DFT results

Calculations on HfCr2C2 (R-3m, rhombohedral) with PBEsol+DMFT yield an electronic specific heat coefficient of 14.715 mJ/(mol K²).

Calculations on Ta5Mn4Ni (P4/mmm, tetragonal) ((001) biaxial strain, ε = +2%) with PBEsol+DMFT yield an electronic specific heat coefficient of 17.92 mJ/(mol K²).

With PBEsol+DMFT, we obtain for L11 PtPd (R-3m, rhombohedral) an electronic specific heat coefficient of 8.352 mJ/(mol K²).

With PBEsol+DMFT, we obtain for VFe3 (I4/mmm, tetragonal) an electronic specific heat coefficient of 71.40 mJ/(mol K²).

With PBEsol+DMFT, we obtain for Ti6C2O (P42/mnm, tetragonal) an electronic specific heat coefficient of 12.726 mJ/(mol K²).

Calculations on CoNiGaHg (Pmmm, orthorhombic) with PBEsol+DMFT yield an electronic specific heat coefficient of 6.184 mJ/(mol K²).

Calculations on Lu2Cu2Co2AsP3 (C2, monoclinic) with PBEsol+DMFT yield an electronic specific heat coefficient of 9.31 mJ/(mol K²).

Calculations on Ru4Rh3(0001) surface (P63/m, hexagonal) (4.3 Å thick) with PBEsol+DMFT yield an electronic specific heat coefficient of 31.906 mJ/(mol K²).

With PBEsol+DMFT, we obtain for AlSc3Ru2 (P4/mmm) an electronic specific heat coefficient of 7.974 mJ/(mol K²).

Calculations on V2CPb (P63/mmc, hexagonal) with PBEsol+DMFT yield an electronic specific heat coefficient of 6.580 mJ/(mol K²).

Calculations on SrCoRh4P2 (Immm, orthorhombic) with PBEsol+DMFT yield an electronic specific heat coefficient of 15.056 mJ/(mol K²).

Calculations on Nb2WSi6 (C222, orthorhombic) with PBEsol+DMFT yield an electronic specific heat coefficient of 6.831 mJ/(mol K²).

With PBEsol+DMFT, we obtain for MoCo2Al(110) surface (Fm-3m, cubic) (6.2 Å thick) an electronic specific heat coefficient of 12.392 mJ/(mol K²).

With PBEsol+DMFT, we obtain for Fe8GaC4 (I4/m, tetragonal) (with the lattice vectors of Fe8GaN4) an electronic specific heat coefficient of 125.96 mJ/(mol K²).

With PBEsol+DMFT, we obtain for TiCo7 (P-6m2) (-1.5% biaxial strain in the (0001) plane) an electronic specific heat coefficient of 53.432 mJ/(mol K²).

With PBEsol+DMFT, we obtain for Co2Pt3Ni (P1) an electronic specific heat coefficient of 129.84 mJ/(mol K²).

With PBEsol+DMFT, we obtain for ZnRhTe (F-43m, cubic) ((110) biaxial strain, ε = +2.4%) an electronic specific heat coefficient of 3.423 mJ/(mol K²).

With PBEsol+DMFT, we obtain for CoAsS(010) surface (Pmn21, orthorhombic) (9.1 Å thick) an electronic specific heat coefficient of 3.675 mJ/(mol K²).

Calculations on ZrTiPd(001) surface (P4/nmm, tetragonal) (10.5 Å thick) with PBEsol+DMFT yield an electronic specific heat coefficient of 18.030 mJ/(mol K²).

With PBEsol+DMFT, we obtain for MoSiB4 (P6/mmm, hexagonal) an electronic specific heat coefficient of 7.164 mJ/(mol K²).

Calculations on MoCoGa(110) surface (I4mm, tetragonal) (13.7 Å thick) with PBEsol+DMFT yield an electronic specific heat coefficient of 10.890 mJ/(mol K²).

With PBEsol+DMFT, we obtain for FePdS2 (P-6m2, hexagonal) (uniaxial [0001] strain of -2%) an electronic specific heat coefficient of 11.176 mJ/(mol K²).

Calculations on Pt4NiCu3 (P4/mmm) (-1.5% uniaxial strain along [100]) with PBEsol+DMFT yield an electronic specific heat coefficient of 35.088 mJ/(mol K²).

With PBEsol+DMFT, we obtain for Ru2Co11NiZn2 (I4/mmm, tetragonal) an electronic specific heat coefficient of 144.56 mJ/(mol K²).

Calculations on BaCo2H6 (P6/mmm, hexagonal) with PBEsol+DMFT yield an electronic specific heat coefficient of 50.049 mJ/(mol K²).

With PBEsol+DMFT, we obtain for Sc3Co2Zn (P4/mmm, tetragonal) an electronic specific heat coefficient of 13.548 mJ/(mol K²).

Calculations on CoPdNi4(11-20) surface (P3m1, trigonal) (3.8 Å thick) with PBEsol+DMFT yield an electronic specific heat coefficient of 220.32 mJ/(mol K²).

With PBEsol+DMFT, we obtain for TaVCN (Imm2, orthorhombic) an electronic specific heat coefficient of 8.812 mJ/(mol K²).

Calculations on Zr2TiAu (P42/mmc, tetragonal) with PBEsol+DMFT yield an electronic specific heat coefficient of 13.212 mJ/(mol K²).

With PBEsol+DMFT, we obtain for CoAlSn (I4mm, tetragonal) an electronic specific heat coefficient of 3.948 mJ/(mol K²).

Calculations on NiAgIn2 (Imm2, orthorhombic) with PBEsol+DMFT yield an electronic specific heat coefficient of 4.952 mJ/(mol K²).

With PBEsol+DMFT, we obtain for epsilon-Fe ((11-20) biaxial strain, ε = -0.75%) an electronic specific heat coefficient of 4.175 mJ/(mol K²). In the lab, unstrained Fe (bcc, Im-3m) shows a Sommerfeld coefficient of 5 mJ/(mol K²).